## YRhPd4 [Cmmm]
r2SCAN results
interband ε2 (3 eV): 11
interband ε2 (5 eV): 7.0

## YMg$_2$Pt$_9$ [R$\bar{3}$m]
r2SCAN results
interband ε2 (0.5 eV): 76
interband ε2 (0.75 eV): 78
interband ε2 (1 eV): 63
interband ε2 (1.25 eV): 40
interband ε2 (1.5 eV): 33
interband ε2 (2 eV): 23

## Y$_2$HfRh$_2$ [P4/mbm]
r2SCAN results
interband ε2 (3 eV): 16
interband ε2 (5 eV): 7.4

## Pt$_{12}$CuZn$_3$ [P4/mmm]
r2SCAN results
interband ε2 (3 eV): 12
interband ε2 (5 eV): 4.5

## SrIr$_4$Ge$_6$ [I$\bar{4}$2m]
r2SCAN results
interband ε2 (0.5 eV): 27
interband ε2 (0.75 eV): 9.0
interband ε2 (1 eV): 6.2
interband ε2 (1.25 eV): 8.0
interband ε2 (1.5 eV): 5.6
interband ε2 (2 eV): 12

## MgZrTi [P4/nmm]
r2SCAN results
interband ε2 (0.5 eV): 62
interband ε2 (0.75 eV): 44
interband ε2 (1 eV): 54
interband ε2 (1.25 eV): 51
interband ε2 (1.5 eV): 38
interband ε2 (2 eV): 25

## Zr$_5$Ru$_6$Ga [Immm]
r2SCAN results
interband ε2 (0.5 eV): 23
interband ε2 (0.75 eV): 21
interband ε2 (1 eV): 23
interband ε2 (1.25 eV): 28
interband ε2 (1.5 eV): 30
interband ε2 (2 eV): 22

## Y$_2$Pt$_4$ZnGe$_3$ [P$\bar{4}$m2]
r2SCAN results
interband ε2 (0.5 eV): 71
interband ε2 (0.75 eV): 41
interband ε2 (1 eV): 27
interband ε2 (1.25 eV): 19
interband ε2 (1.5 eV): 17
interband ε2 (2 eV): 10

## La2Pd15Au2 [R-3m]
r2SCAN results
interband ε2 (3 eV): 14
interband ε2 (5 eV): 5.9

## La8P3Se4F [R-3m]
r²SCAN+rVV10 results
interband ε2 (0.5 eV): 65
interband ε2 (0.75 eV): 18
interband ε2 (1 eV): 6.5
interband ε2 (1.25 eV): 4.1
interband ε2 (1.5 eV): 2.8
interband ε2 (2 eV): 1.6

## SrCaGa$_2$N$_2$ [P4mm]
r2SCAN results
interband ε2 (3 eV): 4.4
interband ε2 (5 eV): 7.4

## Ca$_2$Pd$_6$B [P4/mmm]
r2SCAN results
interband ε2 (0.5 eV): 21
interband ε2 (0.75 eV): 20
interband ε2 (1 eV): 26
interband ε2 (1.25 eV): 40
interband ε2 (1.5 eV): 29
interband ε2 (2 eV): 20

## Ca$_6$Ag$_2$Zn [Fmmm]
r2SCAN results
interband ε2 (3 eV): 2.7
interband ε2 (5 eV): 3.4

## BaCaAu$_4$Bi$_2$ [R$\bar{3}$m]
r²SCAN+rVV10 results
interband ε2 (3 eV): 10
interband ε2 (5 eV): 6.5

## Mo$_2$Rh$_9$Zn [P4/mmm]
r2SCAN results
interband ε2 (3 eV): 23
interband ε2 (5 eV): 6.7

## Hf$_2$Co$_2$In [Immm]
r2SCAN results
interband ε2 (3 eV): 16
interband ε2 (5 eV): 8.4

## Cu$_2$AgSn [Fm$\bar{3}$m]
r2SCAN results
interband ε2 (0.5 eV): 47
interband ε2 (0.75 eV): 19
interband ε2 (1 eV): 6.6
interband ε2 (1.25 eV): 3.5
interband ε2 (1.5 eV): 9.6
interband ε2 (2 eV): 23

## Co$_2$HfGa [P4/mmm]
r2SCAN results
interband ε2 (0.5 eV): 19
interband ε2 (0.75 eV): 23
interband ε2 (1 eV): 20
interband ε2 (1.25 eV): 17
interband ε2 (1.5 eV): 14
interband ε2 (2 eV): 16

## AlCrAsO$_6$ [P$\bar{3}$1c]
r²SCAN+U results
interband ε2 (3 eV): 0.57
interband ε2 (5 eV): 3.1

## Ni$_5$RhIn$_3$Sn$_3$ [Pmm2]
r2SCAN results
interband ε2 (3 eV): 10
interband ε2 (5 eV): 8.2

## ScHf2Ir9 [P4/mmm]
r2SCAN results
interband ε2 (0.5 eV): 58
interband ε2 (0.75 eV): 42
interband ε2 (1 eV): 39
interband ε2 (1.25 eV): 45
interband ε2 (1.5 eV): 25
interband ε2 (2 eV): 24

## Zr4BTe4 [C2/m]
r2SCAN results
interband ε2 (0.5 eV): 8.4
interband ε2 (0.75 eV): 6.1
interband ε2 (1 eV): 6.0
interband ε2 (1.25 eV): 6.1
interband ε2 (1.5 eV): 8.8
interband ε2 (2 eV): 14

## Rh$_2$MnIn [P4/mmm]
r2SCAN results
interband ε2 (0.5 eV): 30
interband ε2 (0.75 eV): 25
interband ε2 (1 eV): 24
interband ε2 (1.25 eV): 25
interband ε2 (1.5 eV): 23
interband ε2 (2 eV): 19

## Sc$_2$Ru$_3$Sn [Cmmm]
r2SCAN results
interband ε2 (0.5 eV): 37
interband ε2 (0.75 eV): 28
interband ε2 (1 eV): 24
interband ε2 (1.25 eV): 13
interband ε2 (1.5 eV): 8.9
interband ε2 (2 eV): 14

## MgPd$_6$Au$_2$ [C2/m]
r2SCAN results
interband ε2 (0.5 eV): 105
interband ε2 (0.75 eV): 58
interband ε2 (1 eV): 42
interband ε2 (1.25 eV): 36
interband ε2 (1.5 eV): 26
interband ε2 (2 eV): 18

## Mg$_2$Hg [Pnma]
r2SCAN results
interband ε2 (0.5 eV): 90
interband ε2 (0.75 eV): 62
interband ε2 (1 eV): 47
interband ε2 (1.25 eV): 41
interband ε2 (1.5 eV): 32
interband ε2 (2 eV): 24

## NiRuGe4 [I4/mcm]
r2SCAN results
interband ε2 (0.5 eV): 78
interband ε2 (0.75 eV): 35
interband ε2 (1 eV): 24
interband ε2 (1.25 eV): 23
interband ε2 (1.5 eV): 21
interband ε2 (2 eV): 15

## HfNiCu [Cmcm]
r2SCAN results
interband ε2 (3 eV): 12
interband ε2 (5 eV): 7.6

## Ca8Ag2Au [C2/m]
r2SCAN results
interband ε2 (0.5 eV): 87
interband ε2 (0.75 eV): 50
interband ε2 (1 eV): 27
interband ε2 (1.25 eV): 16
interband ε2 (1.5 eV): 11
interband ε2 (2 eV): 5.4

## YPdAs2 [P4/nmm]
r2SCAN results
interband ε2 (3 eV): 10
interband ε2 (5 eV): 6.2

## MgPtZn3 [Cmcm]
r2SCAN results
interband ε2 (3 eV): 8.7
interband ε2 (5 eV): 4.3

## Mg$_2$Pd$_9$Bi [P4/mmm]
r2SCAN results
interband ε2 (3 eV): 12
interband ε2 (5 eV): 5.3